Computed values

Ba3ZrTi2O9 (P4/mmm) was studied in r2SCAN meta-GGA, where its unit cell volume equals 202.7 Å³ and its number of atoms in the cell equals 15.
K2GeF6 (Fm-3m) was studied in r2SCAN meta-GGA, where its unit cell volume equals 544.0 Å³ and its number of atoms in the cell equals 36.